Calculated properties

Compound & Space group & Case & Functional & Surface energy γ [J/m^2] \\
\hline
(13-3) Nd3MoCr2B12 surface & C2/m & - & DFT (r2SCAN) & 2.2 \\
(10-12) BaPt2O6 surface & P-31m & O-terminated, with Pt beneath & DFT (r2SCAN) & 0.9 \\